Computed values

At the r²SCAN level, tetragonal La-Pd-Ag-Sn compound LaPdAgSn2 (P4/nmm) shows a density of states at the Fermi level of 0.36 per eV per atom.
At the r²SCAN+rVV10 level, hexagonal LaAgSb (lanthanum silver antimonide) (P63/mmc) shows a density of states at the Fermi level of 0.081 per eV per atom.
At the r²SCAN level, tetragonal Na-Pt-In compound NaPtIn5 (P4/mmm) shows a density of states at the Fermi level of 0.36 per eV per atom.
At the r²SCAN level, SrPt2CuAl (I-4m2) shows a density of states at the Fermi level of 0.42 per eV per atom.
At the r²SCAN level, TaCrAlC (P63mc) shows a density of states at the Fermi level of 0.34 per eV per atom.
At the r²SCAN level, tetragonal Sc-Mo-Pt compound Sc2MoPt9 (P4/mmm) shows a density of states at the Fermi level of 0.40 per eV per atom.
At the r²SCAN level, monoclinic La5YN5 (lanthanum yttrium nitride) (C2/m) shows a density of states at the Fermi level of 0.32 per eV per atom.
According to r²SCAN, monoclinic Ho-Ni-In compound Ho4Ni11In20 (C2/m) has a density of states at the Fermi level of 0.38 per eV per atom.
At the r²SCAN level, monoclinic Zr2TiNi4As4 (zirconium titanium nickel arsenide) (Pm) shows a density of states at the Fermi level of 0.19 per eV per atom.
According to r²SCAN, cubic Ca-Y-Ir-Pd compound CaYIrPd (F-43m) has a density of states at the Fermi level of 0.15 per eV per atom.
According to r²SCAN, orthorhombic LaRh5Ge2 (lanthanum rhodium germanide) (Immm) has a density of states at the Fermi level of 0.62 per eV per atom.
According to r²SCAN, cubic Mn-V-Al compound Mn2VAl (Fm-3m) has a density of states at the Fermi level of 0.42 per eV per atom.
At the r²SCAN level, tetragonal Yb-Ag compound YbAg2 (I4/mmm) shows a density of states at the Fermi level of 1.09 per eV per atom.
According to r²SCAN, tetragonal Dy-Pd-Cd compound Dy2Pd2Cd (P4/mbm) has a density of states at the Fermi level of 0.66 per eV per atom.
At the r²SCAN level, hexagonal Zr-Ni-Zn compound Zr2Ni3Zn (P63/mmc) shows a density of states at the Fermi level of 1.09 per eV per atom.
At the r²SCAN level, hexagonal ScRhAs (scandium rhodium arsenide) (P-62m) shows a density of states at the Fermi level of 0.66 per eV per atom.
According to r²SCAN, orthorhombic La2RuB10 (lanthanum ruthenium boride) (Pbam) has a density of states at the Fermi level of 0.093 per eV per atom.
At the r²SCAN level, tetragonal Nb-W-Al compound Nb5W4Al (P4/mmm) shows a density of states at the Fermi level of 0.43 per eV per atom.
At the r²SCAN level, tetragonal Mn-Zn compound MnZn8 (I4/mmm) shows a density of states at the Fermi level of 0.29 per eV per atom.
At the r²SCAN level, rhombohedral Ca-Pd-Cu compound Ca3Pd8Cu (R3m) shows a density of states at the Fermi level of 0.54 per eV per atom.
At the r²SCAN level, orthorhombic Y-Au-Zn compound YAuZn2 (Cmcm) shows a density of states at the Fermi level of 0.59 per eV per atom.
At the r²SCAN level, cubic La-Y-Ag-Al compound LaYAgAl (F-43m) shows a density of states at the Fermi level of 0.82 per eV per atom.
According to r²SCAN+rVV10, tetragonal BaTaP (barium tantalum phosphide) (P4/nmm) has a density of states at the Fermi level of 0.31 per eV per atom.
According to r²SCAN, rhombohedral Ti2NbC (titanium niobium carbide) (R-3m) has a density of states at the Fermi level of 1.02 per eV per atom.
According to r²SCAN, orthorhombic V-Ir-Pd compound VIr2Pd (Ama2) has a density of states at the Fermi level of 0.69 per eV per atom.
At the r²SCAN level, tetragonal Co-In compound Co8In (I4/mmm) shows a density of states at the Fermi level of 0.59 per eV per atom.
According to r²SCAN, La3RhSi3 (C2/m) has a density of states at the Fermi level of 0.45 per eV per atom.
At the r²SCAN level, tetragonal Mn2AlB2 (manganese aluminum boride) (P4/mbm) shows a density of states at the Fermi level of 0.15 per eV per atom.
At the r²SCAN level, monoclinic Sc2InGe (scandium indium germanide) (P21/m) shows a density of states at the Fermi level of 0.67 per eV per atom.
At the r²SCAN+rVV10 level, orthorhombic Eu2CdAs2 (europium cadmium arsenide) (Cmc21) shows a density of states at the Fermi level of 0.096 per eV per atom.
At the r²SCAN level, tetragonal Th-Zn-Ga compound ThZn4Ga3 (P4/mmm) shows a density of states at the Fermi level of 0.20 per eV per atom.
At the r²SCAN level, orthorhombic NpCoC2 (neptunium cobalt carbide) (Amm2) shows a density of states at the Fermi level of 0.40 per eV per atom.